Simulation summary

NbZn<sub>3</sub>/diamond(100) Schottky contact | r2SCAN with HSE06 band edges (remark: this method failed its lab check) | electron barrier 3.74 eV | hole barrier 1.55 eV
cubic TiN(100) contact to antifluorite Be<sub>2</sub>C(111) | r2SCAN+rVV10 with HSE06 band edges (remark: this method failed a lab check: a barrier's change between two metals on one substrate) | electron barrier 1.34 eV | hole barrier 0.570 eV